Simulation summary

When Na2CN2 (C2/m) is calculated with r2SCAN shifted to the HSE06 gap, the onset of direct absorption at 1 per μm is 5.21 eV, the calculated onset above band gap is 0.69 eV, the onset of direct absorption at 10 per μm is 6.55 eV, the direct absorption at 589 nm is 0.00 per μm and the efficiency of an ideal solar cell 0.5 μm thick by direct absorption is 0.0 %. When SnGe$_5$ (P3m1) (under an applied pressure of 6 GPa) is calculated with r2SCAN, the lowest optical phonon at the zone centre (negative if imaginary) is 43.85 cm⁻¹. When C7H16ClNO4 (P21) is calculated with r2SCAN+rVV10, the gap slope with pressure is 87.1 meV/GPa, the calculated gap slope with log volume is -1.56 eV, the calculated least direct gap slope with log volume is -1.29 eV and the hydrostatic bulk modulus is 17.9 GPa. When Ba$_2$SiF$_8$ (C2/m) is calculated with PBEsol, the volume is 16.3 Å³/atom.